Calculated properties

r2SCAN with HSE06 band edges run on K7BaY2B15O30 (#155), oxygen vacancy, site 18f at 0.01 0.82 0.08 (remark: further charges may be stable) finished: (0/+2) thermodynamic transition level above the valence band edge = 2.98 eV, (0/+2) thermodynamic transition level below the conduction band edge = 3.20 eV
r2SCAN with HSE06 band edges run on Li2W2O7 (P-1), N on O's site, site 2i at 0.05 0.11 0.63 finished: (-1/0) thermodynamic transition level above the valence band edge = 2.34 eV, (-1/0) thermodynamic transition level below the conduction band edge = 2.77 eV
PBE0 run on monoclinic ZrO2 (#14), gallium–tantalum defect pair (Ga(Zr)–Ta(Zr)) (remark: some electrons of Ga_Zr–Ta_Zr(-3) may be the host's own) finished: (-3/-1) thermodynamic transition level above the valence band edge = 5.57 eV
HSE06 run on BaSn2O3 (#15), antimony incorporated on the tin sublattice (remark: further charges may be stable) finished: (0/+1) thermodynamic transition level above the valence band edge = 1.33 eV, (0/+1) thermodynamic transition level below the conduction band edge = 0.39 eV
HSE06 run on benitoite-type BaSi4O9, arsenic incorporated on the silicon sublattice, site 6k at 0.45 0.03 0.25 finished: (-1/+1) thermodynamic transition level above the valence band edge = 3.38 eV, (-1/+1) thermodynamic transition level below the conduction band edge = 2.81 eV
DD-RSH-CAM run on Ca4LaO(BO3)3 (#8), zirconium incorporated on the lanthanum sublattice finished: (0/+1) thermodynamic transition level above the valence band edge = 6.79 eV, (0/+1) thermodynamic transition level below the conduction band edge = 1.27 eV, (-1/0) thermodynamic transition level above the valence band edge = 7.38 eV, (-1/0) thermodynamic transition level below the conduction band edge = 0.67 eV, (-2/-1) thermodynamic transition level above the valence band edge = 7.54 eV, (-2/-1) thermodynamic transition level below the conduction band edge = 0.52 eV
HSE06 run on LaSiP3 (#14), carbon incorporated on the phosphorus sublattice, site 4e at 0.16 0.06 0.46 finished: (0/+1) thermodynamic transition level above the valence band edge = 0.05 eV, (0/+1) thermodynamic transition level below the conduction band edge = 1.22 eV, (-1/0) thermodynamic transition level above the valence band edge = 0.59 eV, (-1/0) thermodynamic transition level below the conduction band edge = 0.69 eV
HSE06 run on HfZrO4 (#7), fluorine–vacancy defect pair (F(O)–V(Hf)), an ordered alloy (remark: the host may rearrange around F_O–v_Hf(0); F_O–v_Hf can rearrange into a lower defect) finished: (-3/0) thermodynamic transition level above the valence band edge = 1.70 eV, (-3/0) thermodynamic transition level below the conduction band edge = 3.88 eV
r2SCAN with HSE06 band edges run on Lu(SeO3)F (P21/m), interstitial O finished: (-2/-1) thermodynamic transition level above the valence band edge = 3.23 eV, (-2/-1) thermodynamic transition level below the conduction band edge = 2.19 eV
HSE06 run on a-Sn33.33O66.67 (at.%), silicon incorporated on the tin site, mean over sites (remark: this method failed its lab check; a learned potential made the glass; only 1 of 6 sites gave a value) finished: (-1/0) thermodynamic transition level above the valence band edge = 3.42 eV, (-1/0) thermodynamic transition level below the conduction band edge = -1.00 eV, (-2/-1) thermodynamic transition level above the valence band edge = 2.34 eV, (-2/-1) thermodynamic transition level below the conduction band edge = 0.07 eV
DD-RSH-CAM run on Cu2CdGeTe2Se2 (#5), nitrogen incorporated on the tellurium sublattice finished: (-1/0) thermodynamic transition level above the valence band edge = 0.04 eV, (-1/0) thermodynamic transition level below the conduction band edge = 1.02 eV
r2SCAN+rVV10 with HSE06 band edges run on 2H-MoSeS (#186), rhenium incorporated on the molybdenum sublattice finished: (0/+1) thermodynamic transition level above the valence band edge = 0.96 eV, (0/+1) thermodynamic transition level below the conduction band edge = 0.40 eV, (-1/0) thermodynamic transition level above the valence band edge = 1.35 eV, (-1/0) thermodynamic transition level below the conduction band edge = 0.01 eV
HSE06 run on Zn2GeSiN4 (#4), phosphorus incorporated on the silicon sublattice finished: (0/+1) thermodynamic transition level above the valence band edge = 4.12 eV, (0/+1) thermodynamic transition level below the conduction band edge = 0.04 eV
HSE06 run on tetragonal PbTeO3, antimony incorporated on the tellurium sublattice finished: (+1/+3) thermodynamic transition level above the valence band edge = 0.56 eV, (+1/+3) thermodynamic transition level below the conduction band edge = 3.26 eV, (-1/+1) thermodynamic transition level above the valence band edge = 1.59 eV, (-1/+1) thermodynamic transition level below the conduction band edge = 2.23 eV
r2SCAN with HSE06 band edges run on Lu6Ge4O17 (#13), interstitial lutetium (remark: further charges may be stable) finished: (+1/+3) thermodynamic transition level above the valence band edge = 3.59 eV, (+1/+3) thermodynamic transition level below the conduction band edge = 1.78 eV
r2SCAN+rVV10 with HSE06 band edges run on half-Heusler LaPdBi, tellurium incorporated on the bismuth sublattice finished: (0/+1) thermodynamic transition level above the valence band edge = 0.46 eV, (0/+1) thermodynamic transition level below the conduction band edge = 0.01 eV